First-principles data

With PBEsol, we obtain for In₂PdNi [P4/mmm, #123] a directionally averaged linear coefficient of thermal expansion (CTE) at 300 K of 18.88 ppm/K, a Gruneisen gamma at 300 K of 3.107, a heat capacity C_p at 300 K of 103.28 J/(mol K) and a standard entropy at 298.15 K of 170.04 J/(mol K). Calculations on rock-salt TiC [Fm-3m] with PBEsol yield a directionally averaged linear coefficient of thermal expansion (CTE) at 300 K of 5.564 ppm/K, a Gruneisen gamma at 300 K of 1.566, a heat capacity C_p at 300 K of 34.16 J/(mol K) and a standard entropy at 298.15 K of 23.82 J/(mol K). Experimentally, TiC (Fm-3m) has a linear thermal expansion coefficient of 7.74 10⁻⁶/K (285 to 543 K), a heat capacity of 33.8 J/(mol K) (NaCl type) and a standard entropy of 24.2 J/(mol K) (298 K). With PBEsol, we obtain for MoV₂N₃ [R32, #155] a directionally averaged linear coefficient of thermal expansion (CTE) at 300 K of 4.689 ppm/K, a Gruneisen gamma at 300 K of 1.591, a heat capacity C_p at 300 K of 104.88 J/(mol K) and a standard entropy at 298.15 K of 73.26 J/(mol K). With PET-OMAD-S (machine-learned potential), we obtain for fcc Cu a directionally averaged linear coefficient of thermal expansion (CTE) at 300 K of 15.72 ppm/K, a Gruneisen gamma at 300 K of 2.081, a heat capacity C_p at 300 K of 24.19 J/(mol K) and a standard entropy at 298.15 K of 31.84 J/(mol K). Measurements on it find a linear thermal expansion coefficient of 17 10⁻⁶/K (cubic, 298 K), a Grüneisen parameter of 2.016 (derived from tabulated expansion, bulk modulus, density and specific heat), a heat capacity of 24.8 J/(mol K) (fcc, 293 K) and a standard entropy of 33 J/(mol K) (cubic). Calculations on InY₃N [Pm3̄m, #221] with r²SCAN yield a directionally averaged linear coefficient of thermal expansion (CTE) at 300 K of 8.667 ppm/K, a Gruneisen gamma at 300 K of 1.388, a heat capacity C_p at 300 K of 117.10 J/(mol K) and a standard entropy at 298.15 K of 163.15 J/(mol K). With PET-OMAD-S (machine-learned potential), we obtain for CsCl-type RhSc a directionally averaged linear coefficient of thermal expansion (CTE) at 300 K of 10.12 ppm/K, a Gruneisen gamma at 300 K of 1.761, a heat capacity C_p at 300 K of 47.50 J/(mol K) and a standard entropy at 298.15 K of 63.00 J/(mol K). Calculations on InGa3N4 [P-43m] with PET-OMAD-S (machine-learned potential) yield a directionally averaged linear coefficient of thermal expansion (CTE) at 300 K of 4.348 ppm/K, a Gruneisen gamma at 300 K of 0.872, a heat capacity C_p at 300 K of 147.92 J/(mol K) and a standard entropy at 298.15 K of 147.36 J/(mol K). With r²SCAN, we obtain for AlB2 [P6/mmm] a directionally averaged linear coefficient of thermal expansion (CTE) at 300 K of 9.487 ppm/K, a Gruneisen gamma at 300 K of 1.734, a heat capacity C_p at 300 K of 48.12 J/(mol K) and a standard entropy at 298.15 K of 35.22 J/(mol K). In experiments on it, the heat capacity is 43.64 J/(mol K) (AlB2 type) and the standard entropy is 34.73 J/(mol K) (298.15 K). Calculations on PtRu [P4/mmm, #123] with PET-OMAD-S (machine-learned potential) yield a directionally averaged linear coefficient of thermal expansion (CTE) at 300 K of 8.193 ppm/K, a Gruneisen gamma at 300 K of 2.648, a heat capacity C_p at 300 K of 48.48 J/(mol K) and a standard entropy at 298.15 K of 67.60 J/(mol K). Calculations on CdS [Cmc21] with PET-OMAD-S (machine-learned potential) yield a directionally averaged linear coefficient of thermal expansion (CTE) at 300 K of 3.204 ppm/K, a Gruneisen gamma at 300 K of 0.372, a heat capacity C_p at 300 K of 46.38 J/(mol K) and a standard entropy at 298.15 K of 73.30 J/(mol K). Measurements on CdS (P63mc) find a standard entropy of 17 cal/(mol K) (298.16 K). Measurements on CdS (hexagonal, P63mc) find a linear thermal expansion coefficient of 4 10⁻⁶/K (300 K). Measurements on CdS (wurtzite, P63mc) find a Grüneisen parameter of -0.8 (low-temperature limit, from thermal expansion) and a heat capacity of 48.6 J/(mol K) (single crystal, 298 K). With PBEsol, we obtain for Mg2TeSe [P-4m2] a directionally averaged linear coefficient of thermal expansion (CTE) at 300 K of 4.725 ppm/K, a Gruneisen gamma at 300 K of 0.452, a heat capacity C_p at 300 K of 93.24 J/(mol K) and a standard entropy at 298.15 K of 144.24 J/(mol K). Calculations on InAlCu₂Se₄ [I4̄, #82] with r²SCAN yield a directionally averaged linear coefficient of thermal expansion (CTE) at 300 K of 8.884 ppm/K, a Gruneisen gamma at 300 K of 0.990, a heat capacity C_p at 300 K of 188.96 J/(mol K) and a standard entropy at 298.15 K of 292.56 J/(mol K).